Calculated properties

Task: estimate the a dielectric-dependent hybrid with spin–orbit coupling result for β-Al0.5In0.25Ga1.25O3/β-Al1.25In0.25Ga0.5O3 on β-Al0.5In0.25Ga1.25O3(010).
Answer: CBO (β-Al1.25In0.25Ga0.5O3 − β-Al0.5In0.25Ga1.25O3) 0.514 eV, computed Eg(β-Al0.5In0.25Ga1.25O3) 5.135 eV and computed Eg(β-Al1.25In0.25Ga0.5O3) 5.870 eV

Task: estimate the HSE06 with spin–orbit coupling result for the Ge/Al0.625Ga0.375As0.875Sb0.125 heterojunction, (110) orientation, at the in-plane lattice constant of GaAs (remark: this method failed a lab check: barrier for electrons).
Answer: CBO (Al0.625Ga0.375As0.875Sb0.125 − Ge) 0.126 eV

Task: estimate the a dielectric-dependent hybrid with spin–orbit coupling result for the BaTiO3/Sr0.5Ca0.5ZrO3 heterojunction, (001) orientation, at the in-plane lattice constant of Sr0.5Pb0.5Sn0.25Ti0.75O3 (remark: this method failed a lab check: barrier for electrons).
Answer: CBO (Sr0.5Ca0.5ZrO3 − BaTiO3) 1.826 eV

Q: What does HSE06 with spin–orbit coupling give for the Al0.75Ga0.25As0.9375P0.0625/In0.375Al0.625As0.125P0.875 heterojunction, (110) orientation, at the in-plane lattice constant of GaAs?
A: The CBO (In0.375Al0.625As0.125P0.875 − Al0.75Ga0.25As0.9375P0.0625) is -0.124 eV, the VBO (Al0.75Ga0.25As0.9375P0.0625 − In0.375Al0.625As0.125P0.875) is 0.281 eV, the computed Eg(Al0.75Ga0.25As0.9375P0.0625) is 1.97 eV and the computed Eg(In0.375Al0.625As0.125P0.875) is 2.13 eV.

Task: estimate the HSE06 with spin–orbit coupling result for the Al0.75Ga0.25As0.6875Sb0.3125/In0.625Ga0.375As heterojunction, (110) orientation, at the in-plane lattice constant of InP.
Answer: CBO (In0.625Ga0.375As − Al0.75Ga0.25As0.6875Sb0.3125) -0.993 eV, VBO (Al0.75Ga0.25As0.6875Sb0.3125 − In0.625Ga0.375As) -0.0559 eV, computed Eg(Al0.75Ga0.25As0.6875Sb0.3125) 1.60 eV and computed Eg(In0.625Ga0.375As) 0.553 eV

Task: estimate the HSE06 with spin–orbit coupling result for the GaAs0.5625P0.375Sb0.0625/In0.125Al0.6875Ga0.1875P heterojunction, (001) orientation, at the in-plane lattice constant of GaP.
Answer: CBO (In0.125Al0.6875Ga0.1875P − GaAs0.5625P0.375Sb0.0625) -0.376 eV, VBO (GaAs0.5625P0.375Sb0.0625 − In0.125Al0.6875Ga0.1875P) 0.987 eV, computed Eg(GaAs0.5625P0.375Sb0.0625) 1.50 eV and computed Eg(In0.125Al0.6875Ga0.1875P) 2.11 eV

Q: What does a dielectric-dependent hybrid with spin–orbit coupling give for the LaScO3/PbTiO3 heterojunction, (001) orientation, at the in-plane lattice constant of KNbO3 (remark: this method failed a lab check: barrier for electrons)?
A: The CBO (PbTiO3 − LaScO3) is -2.744 eV.

Task: estimate the HSE06 with spin–orbit coupling result for In0.0625Al0.9375As/In0.3125Ga0.6875As0.75Sb0.25 on InP(001).
Answer: CBO (In0.3125Ga0.6875As0.75Sb0.25 − In0.0625Al0.9375As) -0.524 eV, VBO (In0.0625Al0.9375As − In0.3125Ga0.6875As0.75Sb0.25) -0.641 eV, computed Eg(In0.0625Al0.9375As) 1.660 eV and computed Eg(In0.3125Ga0.6875As0.75Sb0.25) 0.495 eV

Task: estimate the a dielectric-dependent hybrid with spin–orbit coupling result for the BiAl0.5Sc0.5O3/AgNbO3 heterojunction, (001) orientation, at the in-plane lattice constant of Ba0.5Pb0.5TiO3 (remark: this method failed a lab check: barrier for electrons).
Answer: CBO (AgNbO3 − BiAl0.5Sc0.5O3) -1.010 eV

Task: estimate the HSE06 with spin–orbit coupling result for In0.25Ga0.75As/AlAs0.875P0.125 on GaAs(001).
Answer: CBO (AlAs0.875P0.125 − In0.25Ga0.75As) 0.296 eV, VBO (In0.25Ga0.75As − AlAs0.875P0.125) 0.728 eV, computed Eg(In0.25Ga0.75As) 0.950 eV and computed Eg(AlAs0.875P0.125) 1.974 eV

Q: What does a dielectric-dependent hybrid with spin–orbit coupling give for the AgTaO3/PbGeO3 heterojunction, (001) orientation, at the in-plane lattice constant of PbGeO3 (remark: this method failed a lab check: barrier for electrons)?
A: The CBO (PbGeO3 − AgTaO3) is -2.21 eV.

Task: estimate the HSE06 with spin–orbit coupling result for the In0.75Al0.0625Ga0.1875P/In0.1875Al0.75Ga0.0625As heterojunction, (001) orientation, at the in-plane lattice constant of GaAs.
Answer: CBO (In0.1875Al0.75Ga0.0625As − In0.75Al0.0625Ga0.1875P) 0.210 eV, VBO (In0.75Al0.0625Ga0.1875P − In0.1875Al0.75Ga0.0625As) -0.076 eV, computed Eg(In0.75Al0.0625Ga0.1875P) 1.706 eV and computed Eg(In0.1875Al0.75Ga0.0625As) 1.840 eV